Simulation summary

formula; symmetry; system; theory; result
orthorhombic SrVO₅SeF; Pbca; Cl at the O position, on the 8c site with fractional coordinates (0.13, 0.61, 0.39); r²SCAN with HSE06 band edges; photoluminescence linewidth at 300 K for recombination of a valence-band hole with the defect in charge state 0 0.72 eV
monoclinic AuAgO₂; P2₁/c; Ni at the Ag position; r²SCAN with HSE06 band edges; photoluminescence linewidth at 300 K for recombination of a valence-band hole with the defect in charge state 0 0.22 eV
cubic ordered ZnSe₀.₂₅S₀.₇₅; P-43m; native Se interstitial; HSE06; free-to-bound emission linewidth at 300 K (electron capture in charge state +1) 0.37 eV